Calculated properties

When NaCl-type calcium telluride is calculated with r2SCAN+rVV10 and r2SCAN, the electron Fröhlich parameter α_e is 1.12, the electron polaron binding energy E_p is 31 meV, the conduction-band polaron mass is 0.45 mₑ, the hole Fröhlich coupling constant is 1.20, the h⁺ polaron binding energy is 34 meV and the hole polaron effective mass is 0.70 mₑ.
When tetragonal CuIn3Sb2Te2 (P-4m2) (at 600 K) is calculated with r2SCAN+rVV10, the frequency at 50% cumulative lattice thermal conductivity is 30 cm^-1 and the frequency at 90% cumulative lattice thermal conductivity is 65 cm^-1.
When Na2SnGeBr6 (R3) is calculated with DD-r2SCANH with spin-orbit coupling, the DD-r2SCANH minimum direct gap minus fundamental gap is 0.00 eV.
When interstitial F in ZnTiF6 (R-3) is calculated with hybrid DFT (HSE06), the donor level (0/+1) above E_v is 1.26 eV, the donor ionization energy (0/+1) is 5.28 eV, the acceptor ionization energy (−1/0) is 2.21 eV and the acceptor level (−1/0) below E_c is 4.33 eV.
We ran hybrid DFT (HSE06) on Li7PaSe6 (R3) and found that its calculated band gap E_g is 2.92 eV.
When Sr2MgPt2Al (Ibam) is calculated with DFT (r2SCAN), the free-carrier plasma frequency is 3.65 eV, the √⟨v_F²⟩ is 4.84 ×10⁵ m/s, the ρλ is 20.1 ×10⁻¹⁶ Ω m², the plasma frequency along the direction where it is lowest is 2.27 eV, the maximum plasma frequency is 4.22 eV and the product of resistivity and electron mean free path along the most favourable axis is 15.5 ×10⁻¹⁶ Ω m².
We ran DFT (r2SCAN) on tetragonal C2NZr3 (I4/mmm) and found that its ⟨ε_2^inter⟩ (800–2500 nm) is 6.7.
When hole carriers in monazite-type lanthanum arsenate is calculated with HSE06 with spin–orbit coupling, the maximum PF/τ at room temperature is 6.2 ×10¹⁰ W/(m K² s), the maximum PF/τ at 600 K is 10 ×10¹⁰ W/(m K² s) and the maximum PF/τ at 900 K is 13 ×10¹⁰ W/(m K² s).
We ran r2SCAN with HSE06 band edges on Mg vacancy in Mg2HgZnS4 (I-42m) (remark: further charges may be stable) and found that its transition level (+2/+4) above E_v is 0.26 eV, its transition level (+2/+4) below E_c is 2.53 eV, its transition level (0/+2) above E_v is 0.94 eV, its transition level (0/+2) below E_c is 1.85 eV, its double acceptor level (−2/−1) above E_v is 1.50 eV and its double acceptor level (−2/−1) below E_c is 1.29 eV.
We ran LAK on tetragonal AsBi3Ga4 (I-42m) and found that its density of states N(E) averaged over approximately E_F ± 0.4 eV is 0.051 states/eV per atom.
We ran DFT (r2SCAN) on the (101) tetragonal GeO6Sn2 surface (P42/mnm) and found that its γ_surf is 1.41 J m⁻².
When monoclinic KSe4TeTl (Cm) (+2.4% biaxial strain in the (001) plane, other dimensions held) is calculated with DFT (PBEsol), the strain-induced change in total energy is 5.324 meV per atom and the half-trace of the in-plane stress tensor (compression negative) is 1.135 GPa.
When amorphous Ta87Ti7Ga6 oxide is calculated with r2SCAN with HSE06's shift (remark: a learned potential made the glass), the calculated E_g (Tauc) is 4.635 eV and the n(633 nm) is 2.062.
We ran r2SCAN+rVV10 with HSE06 band edges on the BaHCl(001) [P4/nmm]/KCl(100) [Fm-3m] heterojunction, coincidence cell 2 and found that its valence band offset (BaHCl relative to KCl) is 1.41 eV and its conduction band offset (BaHCl relative to KCl) is -0.755 eV.
We ran DFT (r2SCAN) on orthorhombic Pd5Pt (Cmmm) (remark: metallic, and in good metals electrons carry most of the heat) and found that its ratio of bulk modulus to shear modulus is 3.35, its longitudinal wave velocity is 4.52 km s⁻¹, its transverse speed of sound is 2.09 km s⁻¹, its average sound velocity is 2.35 km s⁻¹, its T_Debye is 284 K and its κ_L,min is 0.79 W m-1 K-1.
When rhombohedral F6FrPt (R-3m) (-1% biaxial strain in the (0001) plane) is calculated with DFT (PBEsol), the lowest optical phonon frequency at Γ (imaginary shown as negative) is 40.30 cm^-1.
We ran DFT (r2SCAN) on the (001) tetragonal tin monophosphide surface (I4mm) (Sn termination above P) and found that its E_vac − E_F is 3.99 eV.
When Ba2GeP2 (P21/c) is calculated with r2SCAN+rVV10, the ratio of bulk modulus to shear modulus is 1.62, the longitudinal wave velocity is 4.07 km s⁻¹, the transverse speed of sound is 2.37 km s⁻¹, the average sound velocity is 2.63 km s⁻¹, the T_Debye is 254 K and the κ_L,min is 0.51 W m-1 K-1.
We ran DFT (r2SCAN) on orthorhombic Ni3Ru3V2 (Pmmm) and found that its elastic stiffness constant C11 is 396 GPa, its elastic stiffness constant C12 is 178 GPa, its elastic stiffness constant C13 is 235 GPa, its elastic stiffness constant C22 is 405 GPa, its elastic stiffness constant C23 is 214 GPa and its elastic stiffness constant C33 is 353 GPa.
When a vacant oxygen site (Va_O) in monoclinic Ca6K2O15Si4 (P2/c) (site 4g at 0.29 0.49 0.99) is calculated with r2SCAN with HSE06 band edges (remark: further charges may be stable), the transition level (0/+2) above E_v is 3.83 eV and the transition level (0/+2) below E_c is 2.83 eV.
When orthorhombic AlHf2 (Cmcm) is calculated with MS-PBEl, the ΔE_f is -0.25 eV/atom.
When orthorhombic ScSnZr2 (Cmcm) is calculated with DFT (r2SCAN), the d_NN(Sc–Sn) is 2.97 angstrom and the Zr–Zr nearest-neighbor distance is 3.03 angstrom.
We ran r2SCAN+U on monoclinic Ag2F6NiSr (P21/c) (remark: without LO-TO splitting) and found that its highest-frequency Γ mode without LO–TO splitting is 457 cm^-1.
We ran DFT (r2SCAN) on orthorhombic AlPd8Ta2 (Immm) and found that its (ρλ)_max (worst transport axis) is 63.2 ×10⁻¹⁶ Ω m².
When trigonal Cd3Mg3S4Se2 (P3m1) (on the lattice of Mg3Zn3S4Se2) is calculated with DFT (PBEsol), the hole eff. mass (directional harmonic avg.) is 0.453 mₑ.
We ran r2SCAN+D3(BJ) on rhombohedral HfSe6Sn2 (R-3) (+2.4% uniaxial strain along [11-20]) and found that its calculated E_g^dir is 0.703 eV.
We ran r2SCAN with HSE06 band edges on crystalline W3Os on top of a-HfO2, interfacial oxygen 4.5 nm⁻² (remark: a learned potential made the glass; doubtful) and found that its barrier height Φ_Bp is 3.332 eV.
When hexagonal GeMn2 (P63/mmc) (-3% uniaxial strain along [0001]) is calculated with DFT (PBEsol), the mean lateral strain ε_lat is 0.230 %.
We ran r2SCAN+rVV10 on the ScGe(001) [Cmcm]/AlTi4N3(0001) [P63/mmc] interface and found that its interface separation energy is 3.36 J m⁻², its shortest distance across the interface is 2.59 angstrom and its work function of ScGe minus that of AlTi4N3 is -1.14 eV.
When cubic BIr6Y2 (Fm-3m) (+2% biaxial strain in the (001) plane) is calculated with hybrid DFT (HSE06), the density of states N(E) averaged over approximately E_F ± 0.2 eV is 0.346 states/eV per atom, the strain-induced change in total energy is 15.33 meV per atom and the half-trace of the in-plane stress tensor (compression negative) is 7.768 GPa.
We ran r2SCAN+rVV10 with HSE06 band edges on Br on Se's site in HfSe3 (P21/m) (site 2e at 0.74 0.25 0.45, in the growth that favours it most) (remark: further charges may be stable) and found that its defect formation energy of the +1 charge state for E_F at the valence band edge is 0.42 eV and its defect formation energy of the 0 charge state for E_F at the valence band edge is 1.33 eV.
We ran DFT (r2SCAN) on tetragonal As2GeNi9 (P4/mmm) and found that its small-sphere absorption in water over the 400–700 nm range is 18 μm²/μm³ and its small-sphere absorption in water over the 700–1350 nm range is 2.2 μm²/μm³.